Simulation summary

Q: What does r²SCAN give for Y3CuGa3Sn2 in P-62m?
A: The abs. cross section per particle volume (small sphere in water, 400–700 nm) is 12 μm²/μm³ and the abs. cross section per particle volume (small sphere in water, 700–1350 nm) is 3.9 μm²/μm³.

Task: estimate the r²SCAN result for monoclinic Tl₂Zn₃Te₄ in C2/c.
Answer: crystallographic density D_x 7.01 g/cm³, ΔE vs. competing phases 43 meV atom⁻¹ and E_coh 2.42 eV per atom

Q: What does r²SCAN+rVV10 give for rhombohedral Ti₂Se₂S in R3̄m?
A: The CIE L* is 68, the CIELAB red-green coordinate a* is 1, the CIELAB yellow-blue coordinate b* is -1 and the chroma in the CIE L*a*b* colour space is 1.

Experiment gives Zn2SiO4 (willemite, R-3) a static permittivity of 6.6 (ceramic, at microwave frequency).
Task: estimate the r²SCAN result for Zn₂SiO₄-III in Pnma.
Answer: ε(0) 6.5

Task: estimate the r²SCAN result for tetragonal RuTa₂O₆ in P4₂/mnm.
Answer: net magnetic moment μ 0.00 Bohr magnetons per atom

Q: What does HSE give for KNaCaO2 in P-3m1?
A: The calculated E_g^dir is 0.26 eV.

Task: estimate the r²SCAN result for triclinic Ti₂ON₂ in P1.
Answer: C11 383 GPa, C12 150 GPa, C13 151 GPa, C22 383 GPa, C23 151 GPa and C33 380 GPa

Q: What does HSE06 + spin-orbit coupling give for conduction electrons in trigonal Al₂WO₆ in P3̄1m?
A: The thermopower S with 1e+18 carriers/cm³ at 900 K is -841 uV/K, the thermopower S with 1e+19 carriers/cm³ at 900 K is -643 uV/K, the thermopower S with 1e+20 carriers/cm³ at 900 K is -444 uV/K and the thermopower S with 1e+21 carriers/cm³ at 900 K is -247 uV/K.

Q: What does r²SCAN+rVV10 give for SiSSe in Ima2 (+2% biaxial strain in the (010) plane) (remark: doubtful: it relaxed to a cell whose proportions differ from the given one's by over 8%)?
A: The atomic volume is 26.8 Å³/atom.

Task: estimate the WC result for SrAu2 in Fd-3m.
Answer: DOS near E_F (about ±0.2 eV) 0.671 states/eV per atom

Q: What does GGA-PBEsol give for tetragonal In₃O₂ in I4/mmm?
A: The enthalpy of formation is -0.84 eV per atom.

Q: What does GGA-PBEsol give for the Sn(Ta) defect (6-fold site) in hexagonal ZrTa₄C₃ in P6₃/mmc (doped with 4.17% tin)?
A: The DOS near E_F (about ±0.4 eV) is 0.498 states/eV per atom.

Task: estimate the r²SCAN result for rhombohedral SrCa₂Pd₃Pt₆ in R3̄m.
Answer: Fermi-level DOS projected onto Sr 4d orbitals (per eV per Sr atom) 0.15, Fermi-level DOS projected onto Ca 3d orbitals (per eV per Ca atom) 0.082, Fermi-level DOS projected onto Pd 4d orbitals (per eV per Pd atom) 0.60 and Fermi-level DOS projected onto Pt 5d orbitals (per eV per Pt atom) 0.65

Task: estimate the LDA result for the (11-20) surface of TiPo in P63/mmc (3.7 Å film).
Answer: specific surface energy 0.61 J/m2

Task: estimate the r²SCAN+rVV10 result for triclinic Ti₂O₃(TeO₃) in P1.
Answer: net magnetic moment μ 0.00 Bohr magnetons per atom

Q: What does r²SCAN+rVV10 give for monoclinic Cs₆InSb₃ in P2₁/m?
A: The enthalpy of formation is -0.64 eV per atom.